Formula	Space group	Functional	Result
Ti2Fe3Pt4	C2/m	DFT (r2SCAN)	V$_{zz}$ at the Ti nucleus 1.22 ×10²¹ V/m²; electric field gradient asymmetry η at the titanium nucleus 0.08; abs(C$_Q$) for Ti 7.28 MHz; highest pure quadrupole resonance frequency of titanium 1.56 MHz
hexagonal Nd$_3$Ni$_{13}$B$_2$	P6/mmm, hexagonal	DFT (r2SCAN)	V$_{zz}$ at the B nucleus -0.52 ×10²¹ V/m²; electric field gradient asymmetry η at the boron nucleus 0.00; abs(C$_Q$) for B 0.506 MHz; highest pure quadrupole resonance frequency of boron 0.253 MHz
MgZrPt4Zn2	P4/mmm	DFT (r2SCAN)	V$_{zz}$ at the Mg nucleus 0.43 ×10²¹ V/m²; electric field gradient asymmetry η at the magnesium nucleus 0.00; abs(C$_Q$) for Mg 2.08 MHz; highest pure quadrupole resonance frequency of magnesium 0.624 MHz; V$_{zz}$ at the Zr nucleus 1.82 ×10²¹ V/m²; electric field gradient asymmetry η at the zirconium nucleus 0.00
monoclinic ordered BaGe$_{0.5}$Si$_{0.5}$	P2$_1$/m, monoclinic	DFT (r2SCAN)	V$_{zz}$ at the Ge nucleus -9.87 ×10²¹ V/m²; electric field gradient asymmetry η at the germanium nucleus 0.86; abs(C$_Q$) for Ge 46.8 MHz; highest pure quadrupole resonance frequency of germanium 7.31 MHz; V$_{zz}$ at the Si nucleus -4.08 ×10²¹ V/m²; electric field gradient asymmetry η at the silicon nucleus 0.86
orthorhombic NaTl$_2$SnCl$_5$	Cmc2$_1$, orthorhombic	r2SCAN+rVV10	V$_{zz}$ at the Na nucleus -0.77 ×10²¹ V/m²; electric field gradient asymmetry η at the sodium nucleus 0.77; abs(C$_Q$) for Na 1.94 MHz; highest pure quadrupole resonance frequency of sodium 1.06 MHz; V$_{zz}$ at the Sn nucleus 6.65 ×10²¹ V/m²; electric field gradient asymmetry η at the tin nucleus 0.27
hexagonal ordered Ba$_{0.5}$Ca$_{0.5}$Pt$_4$B	P6/mmm, hexagonal	DFT (r2SCAN)	V$_{zz}$ at the Ba nucleus 13.3 ×10²¹ V/m²; electric field gradient asymmetry η at the barium nucleus 0.00; abs(C$_Q$) for Ba 75.9 MHz; highest pure quadrupole resonance frequency of barium 38.0 MHz; V$_{zz}$ at the Ca nucleus 2.62 ×10²¹ V/m²; electric field gradient asymmetry η at the calcium nucleus 0.00
Y2CoNi3As4	P-4m2	DFT (r2SCAN)	V$_{zz}$ at the Y nucleus 0.71 ×10²¹ V/m²; electric field gradient asymmetry η at the yttrium nucleus 0.65; V$_{zz}$ at the Co nucleus -5.12 ×10²¹ V/m²; electric field gradient asymmetry η at the cobalt nucleus 0.00; abs(C$_Q$) for Co 52.0 MHz; highest pure quadrupole resonance frequency of cobalt 11.1 MHz
KPb2Br5	I4/mcm	r2SCAN+rVV10	V$_{zz}$ at the K nucleus 0.185 ×10²¹ V/m²; electric field gradient asymmetry η at the potassium nucleus 0.00; abs(C$_Q$) for K 0.270 MHz; highest pure quadrupole resonance frequency of potassium 0.135 MHz; V$_{zz}$ at the Pb nucleus 15.1 ×10²¹ V/m²; electric field gradient asymmetry η at the lead nucleus 0.67
monoclinic FrLiCO$_3$	P2$_1$/c, monoclinic	DFT (r2SCAN)	V$_{zz}$ at the C nucleus 3.03 ×10²¹ V/m²; electric field gradient asymmetry η at the carbon nucleus 0.11
PbSeO3	P21/m	DFT (r2SCAN)	V$_{zz}$ at the Pb nucleus -7.11 ×10²¹ V/m²; electric field gradient asymmetry η at the lead nucleus 0.57; V$_{zz}$ at the Se nucleus -35.0 ×10²¹ V/m²; electric field gradient asymmetry η at the selenium nucleus 0.11
TlSbH2F8	C2/m	r2SCAN+rVV10	V$_{zz}$ at the H nucleus 3.85 ×10²¹ V/m²; electric field gradient asymmetry η at the hydrogen nucleus 0.01; abs(C$_Q$) for H 0.266 MHz; highest pure quadrupole resonance frequency of hydrogen 0.200 MHz
orthorhombic ScSnSe$_3$	Cmc2$_1$, orthorhombic	r2SCAN+rVV10	V$_{zz}$ at the Sc nucleus 0.67 ×10²¹ V/m²; electric field gradient asymmetry η at the scandium nucleus 0.47; abs(C$_Q$) for Sc 3.57 MHz; highest pure quadrupole resonance frequency of scandium 0.748 MHz; V$_{zz}$ at the Sn nucleus 2.99 ×10²¹ V/m²; electric field gradient asymmetry η at the tin nucleus 0.95
monoclinic Ba$_2$GaSb$_2$	C2/m, monoclinic	r2SCAN+rVV10	V$_{zz}$ at the Ga nucleus 2.58 ×10²¹ V/m²; electric field gradient asymmetry η at the gallium nucleus 0.37; abs(C$_Q$) for Ga 10.7 MHz; highest pure quadrupole resonance frequency of gallium 5.46 MHz
Ta2NbWB4	Amm2	DFT (r2SCAN)	V$_{zz}$ at the Ta nucleus 4.11 ×10²¹ V/m²; electric field gradient asymmetry η at the tantalum nucleus 0.62; abs(C$_Q$) for Ta 315 MHz; highest pure quadrupole resonance frequency of tantalum 64.8 MHz; V$_{zz}$ at the Nb nucleus -2.82 ×10²¹ V/m²; electric field gradient asymmetry η at the niobium nucleus 0.59
PrMn2Si2	I4/mmm	DFT (r2SCAN)	V$_{zz}$ at the Mn nucleus -0.06 ×10²¹ V/m²; electric field gradient asymmetry η at the manganese nucleus 0.00; abs(C$_Q$) for Mn 0.491 MHz; highest pure quadrupole resonance frequency of manganese 0.147 MHz; V$_{zz}$ at the Si nucleus 2.85 ×10²¹ V/m²; electric field gradient asymmetry η at the silicon nucleus 0.00
monoclinic BiIBr$_4$	C2/c, monoclinic	r2SCAN+rVV10	V$_{zz}$ at the Bi nucleus 7.61 ×10²¹ V/m²; electric field gradient asymmetry η at the bismuth nucleus 0.05; abs(C$_Q$) for Bi 77.6 MHz; highest pure quadrupole resonance frequency of bismuth 12.9 MHz; V$_{zz}$ at the I nucleus 171 ×10²¹ V/m²; electric field gradient asymmetry η at the iodine nucleus 0.01